First-principles data

With r²SCAN+U, we obtain for A-site-ordered perovskite Fe4Cu3NdO12 a max. phonon frequency of 633 cm-1, a frequency of the highest longitudinal optical (LO) mode at the Γ point of 600 cm-1, an average phonon frequency of 362 cm-1, a Debye temperature θD from the average phonon frequency of 695 K, a largest gap in the phonon spectrum of 12 cm-1 and a ZPVE of 67.4 meV atom⁻¹.
With r²SCAN+U, we obtain for CoCa2SrF8 in #10 an elastic modulus c46 of 1.9 GPa.